Computed values

* γ-zirconium phosphate (Zr(H2PO4)(PO4)·2H2O), electrons: r²SCAN + SOC (remark: The electrons are so heavy that they may hop rather than move in bands, which the calculation assumes) Seebeck coefficient at 600 K (doping 1e+18 per cm³) -778 μV/K, Seebeck coefficient at 600 K (doping 1e+19 per cm³) -580 μV/K, Seebeck coefficient at 600 K (doping 1e+20 per cm³) -382 μV/K, Seebeck coefficient at 600 K (doping 1e+21 per cm³) -190 μV/K
* SrAg6F8 in R-3, holes: r²SCAN + SOC (remark: The undoped crystal's own electrons and holes change the coefficient by 10 μV/K or more up to 10¹⁸ per cm³ at 600 K and up to 10¹⁹ at 900 K, and the second set's often at heavier doping and lower temperature too. Those values, of which some even have their sign reversed, hang on the gap, and on giving electrons and holes the same relaxation time. r2SCAN usually makes a gap too narrow. HSE06 gives these bands a gap of 2.39 eV; The holes are so heavy that they may hop rather than move in bands, which the calculation assumes) Seebeck coefficient at 600 K (doping 1e+18 per cm³) 887 μV/K, Seebeck coefficient at 600 K (doping 1e+19 per cm³) 703 μV/K, Seebeck coefficient at 600 K (doping 1e+20 per cm³) 505 μV/K, Seebeck coefficient at 600 K (doping 1e+21 per cm³) 310 μV/K
* Y2Si2O7 in Pnma, electrons: HSE06 + SOC Seebeck coefficient at 600 K (doping 1e+18 per cm³) -487 μV/K, Seebeck coefficient at 600 K (doping 1e+19 per cm³) -291 μV/K, Seebeck coefficient at 600 K (doping 1e+20 per cm³) -121 μV/K
* SmAgPb in No. 186, electrons: r²SCAN + SOC (remark: The undoped crystal's own electrons and holes change the coefficient by 10 μV/K or more up to 10²¹ per cm³ at 300 K, up to 10²¹ at 600 K and up to 10²¹ at 900 K, and the second set's often at heavier doping and lower temperature too. Those values hang on the overlap, and on giving electrons and holes the same relaxation time. r2SCAN can close a real gap. In the DFT code and without spin-orbit coupling, HSE06 gives these bands no gap) Seebeck coefficient at 600 K (doping 1e+18 per cm³) -29 μV/K, Seebeck coefficient at 600 K (doping 1e+19 per cm³) -30 μV/K, Seebeck coefficient at 600 K (doping 1e+20 per cm³) -32 μV/K, Seebeck coefficient at 600 K (doping 1e+21 per cm³) -37 μV/K
* BaAg2SiTe2Se2 in No. 5, holes: HSE06 + SOC Seebeck coefficient at 600 K (doping 1e+18 per cm³) 454 μV/K, Seebeck coefficient at 600 K (doping 1e+19 per cm³) 260 μV/K, Seebeck coefficient at 600 K (doping 1e+20 per cm³) 99 μV/K
* CsNaS in P4/nmm, holes: r²SCAN + SOC Seebeck coefficient at 600 K (doping 1e+18 per cm³) 754 μV/K, Seebeck coefficient at 600 K (doping 1e+19 per cm³) 556 μV/K, Seebeck coefficient at 600 K (doping 1e+20 per cm³) 364 μV/K, Seebeck coefficient at 600 K (doping 1e+21 per cm³) 199 μV/K
* calcite-type ScBO3, holes: HSE06 + SOC Seebeck coefficient at 600 K (doping 1e+18 per cm³) 867 μV/K, Seebeck coefficient at 600 K (doping 1e+19 per cm³) 669 μV/K, Seebeck coefficient at 600 K (doping 1e+20 per cm³) 470 μV/K, Seebeck coefficient at 600 K (doping 1e+21 per cm³) 274 μV/K
* Ga8As7N in No. 216, electrons: r²SCAN + SOC (remark: The undoped crystal's own electrons and holes change the coefficient by 10 μV/K or more up to 10²⁰ per cm³ at 300 K, up to 10²⁰ at 600 K and up to 10²⁰ at 900 K, and the second set's often at heavier doping and lower temperature too. Those values, of which some even have their sign reversed, hang on the overlap, and on giving electrons and holes the same relaxation time. r2SCAN can close a real gap. HSE06 gives these bands no gap) Seebeck coefficient at 600 K (doping 1e+18 per cm³) -10 μV/K, Seebeck coefficient at 600 K (doping 1e+19 per cm³) -14 μV/K, Seebeck coefficient at 600 K (doping 1e+20 per cm³) -44 μV/K, Seebeck coefficient at 600 K (doping 1e+21 per cm³) -25 μV/K
* Zn2TiO4 in No. 74, electrons: r²SCAN + SOC Seebeck coefficient at 600 K (doping 1e+18 per cm³) -618 μV/K, Seebeck coefficient at 600 K (doping 1e+19 per cm³) -421 μV/K, Seebeck coefficient at 600 K (doping 1e+20 per cm³) -234 μV/K, Seebeck coefficient at 600 K (doping 1e+21 per cm³) -100 μV/K
* CaBiO3 in No. 146, holes: r²SCAN + SOC (remark: The undoped crystal's own electrons and holes change the coefficient by 10 μV/K or more up to 10¹⁹ per cm³ at 900 K, and the second set's often at heavier doping and lower temperature too. Those values hang on the gap, and on giving electrons and holes the same relaxation time. r2SCAN usually makes a gap too narrow. HSE06 gives these bands a gap of 1.66 eV) Seebeck coefficient at 600 K (doping 1e+18 per cm³) 766 μV/K, Seebeck coefficient at 600 K (doping 1e+19 per cm³) 568 μV/K, Seebeck coefficient at 600 K (doping 1e+20 per cm³) 369 μV/K, Seebeck coefficient at 600 K (doping 1e+21 per cm³) 168 μV/K
* SrLaCuTe2S in No. 63, electrons: HSE06 + SOC Seebeck coefficient at 600 K (doping 1e+18 per cm³) -498 μV/K, Seebeck coefficient at 600 K (doping 1e+19 per cm³) -303 μV/K, Seebeck coefficient at 600 K (doping 1e+20 per cm³) -127 μV/K
* LaOSe in Cmce, holes: HSE06 + SOC Seebeck coefficient at 600 K (doping 1e+18 per cm³) 576 μV/K, Seebeck coefficient at 600 K (doping 1e+19 per cm³) 378 μV/K, Seebeck coefficient at 600 K (doping 1e+20 per cm³) 182 μV/K, Seebeck coefficient at 600 K (doping 1e+21 per cm³) 31 μV/K
* C16H16I2O14Zn2 in C2, holes: r²SCAN + SOC (remark: The holes are so heavy that they may hop rather than move in bands, which the calculation assumes) Seebeck coefficient at 600 K (doping 1e+18 per cm³) 702 μV/K, Seebeck coefficient at 600 K (doping 1e+19 per cm³) 503 μV/K, Seebeck coefficient at 600 K (doping 1e+20 per cm³) 303 μV/K, Seebeck coefficient at 600 K (doping 1e+21 per cm³) 91 μV/K
* CuZn2AlTe4 in No. 121, electrons: HSE06 + SOC Seebeck coefficient at 600 K (doping 1e+18 per cm³) -421 μV/K, Seebeck coefficient at 600 K (doping 1e+19 per cm³) -256 μV/K, Seebeck coefficient at 600 K (doping 1e+20 per cm³) -168 μV/K, Seebeck coefficient at 600 K (doping 1e+21 per cm³) -97 μV/K
* ZrNiGe half-Heusler, electrons: r²SCAN + SOC (remark: The undoped crystal's own electrons and holes change the coefficient by 10 μV/K or more up to 10¹⁸ per cm³ at 600 K and up to 10¹⁹ at 900 K, and the second set's often at heavier doping and lower temperature too. Those values hang on the gap, and on giving electrons and holes the same relaxation time. HSE06 gives these bands a gap of 0.82 eV) Seebeck coefficient at 600 K (doping 1e+18 per cm³) -657 μV/K, Seebeck coefficient at 600 K (doping 1e+19 per cm³) -474 μV/K, Seebeck coefficient at 600 K (doping 1e+20 per cm³) -279 μV/K, Seebeck coefficient at 600 K (doping 1e+21 per cm³) -107 μV/K
* La2GeI2 in No. 164, electrons: r²SCAN + SOC (remark: The undoped crystal's own electrons and holes change the coefficient by 10 μV/K or more up to 10¹⁹ per cm³ at 600 K and up to 10²⁰ at 900 K, and the second set's often at heavier doping and lower temperature too. Those values hang on the gap, and on giving electrons and holes the same relaxation time. r2SCAN usually makes a gap too narrow. HSE06 gives these bands a gap of 0.55 eV) Seebeck coefficient at 600 K (doping 1e+18 per cm³) -352 μV/K, Seebeck coefficient at 600 K (doping 1e+19 per cm³) -404 μV/K, Seebeck coefficient at 600 K (doping 1e+20 per cm³) -228 μV/K, Seebeck coefficient at 600 K (doping 1e+21 per cm³) -70 μV/K